Calculated properties

Compound & Symmetry & Method & Hole mass in the lightest direction [mₑ] & Hole mass in the heaviest direction [mₑ] & Holes' distance to the next band at their edge [eV] & Electrons' least distance to the next band, among the states near their edge [eV] & Holes' least distance to the next band, among the states near their edge [eV] \\
\hline
CdGeO3 ilmenite & R-3 & r²SCAN & 2.31 & 3.94 & 0.34 & 4.17 & 0.00 \\